Computed values

monoclinic tribarium tungstate in No. 12
functional: r²SCAN
remark: has imaginary modes
wavenumber of the most imaginary phonon mode: -41 cm⁻¹
max. phonon frequency: 792 cm⁻¹

orthorhombic SrMg2CrN4 in No. 31, p-type conduction
functional: r2SCAN+SOC
maximum PF/τ at 300 K: 14 ×10¹⁰ W/(m K² s)
maximum PF/τ at 600 K: 33 ×10¹⁰ W/(m K² s)
maximum PF/τ at 900 K: 41 ×10¹⁰ W/(m K² s)

rhombohedral Sc8CTe4Se3 in No. 166
functional: r²SCAN
Vzz at the C nucleus: 0.02 ×10²¹ V/m²
Vzz at the Se nucleus: -4.15 ×10²¹ V/m²
quadrupole asymmetry parameter for selenium: 0.99

monoclinic AgAuS3 in No. 14
functional: r2SCAN+SOC
valence-band spin-splitting energy: 0.00 meV
k-linear spin-splitting coefficient of the valence band: 0.00 eV Å
conduction-band spin splitting Δc: 0.00 meV
conduction band spin splitting parameter αc: 0.00 eV Å

orthorhombic ordered Mg0.75Zn0.25S0.5Te0.5 in No. 25
functional: OFR2
remark: doubtful
hole effective mass mh* harmonically averaged over directions: 0.756 m₀

Na2Pd(SeO4)2 in P-1
functional: r²SCAN
bulk elastic modulus: 31 GPa

tetragonal ZrV2B2 in No. 139, Ta incorporated on the vanadium sublattice, 1/10 substitution
functional: GGA-PBEsol
energy of substitution: 0.70 eV

Hf2(CN2)N2 in P-3m1, Ni on Hf's site
functional: r2SCAN with HSE06 band edges
double donor level (+/2+) below Ec: 3.36 eV
donor ionization energy (0/+): 3.18 eV
acceptor ionization energy (-/0): 1.05 eV
acceptor level (-/0) below Ec: 2.50 eV

tetragonal ScMg3Cu4 in No. 123
functional: r²SCAN
hyperbolic spectral bandwidth Δ(ħω): 0.00 eV
mean imaginary dielectric constant ε₂ due to interband transitions at wavelengths of 800 to 2500 nm: 37

trigonal PbGa2Cl2F6 in No. 164
functional: r2SCAN+rVV10
E_hull: 147 meV/atom
cohesive energy of the solid: 3.95 eV per atom
ρ: 3.98 g/cm³
formation enthalpy with spin-orbit coupling: -2.356 eV per atom

orthorhombic Sc2HfPt3 in No. 71
functional: r²SCAN
G: 50.3 GPa
modulus of elasticity: 136 GPa
Poisson's ratio (μ): 0.35
ρ: 12.7 g/cm³
inverse volume compressibility: 153 GPa
universal elastic anisotropy index: 0.48

orthorhombic Na2GeBr2Cl2 in No. 65
functional: AM05
remark: without LO-TO splitting
maximum zone-center phonon frequency (no LO-TO splitting): 205 cm⁻¹

ZrBi in Cmcm
functional: r²SCAN
ε″ (interband, 3 eV): 17
ε″ (interband, 5 eV): 12

La2Ag3In in Cm
functional: r2SCAN+D3(BJ)
formation energy: -0.39 eV per atom

monoclinic Zr3Co2Si7 in No. 10
functional: r²SCAN
colour parameter L*: 80
a*: 1
CIELAB b* (+ yellow, − blue): 4
CIELAB chroma: 4

orthorhombic PuBr2Cl2 in No. 65
functional: r2SCAN+rVV10
E_hull: 64 meV/atom
cohesive energy of the solid: 3.66 eV per atom
ρ: 5.03 g/cm³
formation enthalpy with spin-orbit coupling: -1.827 eV per atom